Calculated properties

With hybrid DFT (HSE06), we obtain for tritin tetroxide (Sn3O4) [P42/mbc] a total magnetic moment per formula unit of 0.00 μB.
With DFT (r2SCAN), we obtain for tellurium trioxide (TeO3) [P63/mmc] a net moment per formula unit of 0.00 μB.
Calculations on Ag3CrO4Cl [P4/nmm] with DFT (r2SCAN) yield a magnetic moment per formula unit of 0.00 μB.
Calculations on Ba4Mn3Po(PO4)8 [C2/m] with r2SCAN+U (remark: the magnetic order is undecided) yield a total magnetic moment of 3.00 μB per formula unit.
Calculations on K3B6O10Br [R3m] with DFT (r2SCAN) yield a net magnetic moment of 0.00 μB/formula unit.
With DFT-LDA, we obtain for CrGa2S4 [P-3m1] (remark: another spin order may be lower) a total spin moment of 2.01 μB/formula unit.
Calculations on AuCu3-type UPb3 [Pm-3m] with PBEsol+SOC (remark: not the ground state; doubtful) yield a magnetic moment per formula unit of 1.78 μB.
Calculations on Li2In3Zr10N15 [C2] with DFT (r2SCAN) yield a magnetic moment of 0.00 μB/formula unit.